Calculated properties

Q: What does DD-RSH-CAM give for antisite I on the N sublattice (I_N) in B5 I1 Mg8 N10 (space group Imma) (site 16j at 0.14 0.12 0.1) (remark: further charges may be stable)?
A: The trap level Et − Ev (0/2+) is 2.15 eV and the trap depth Ec − Et (0/2+) is 3.22 eV.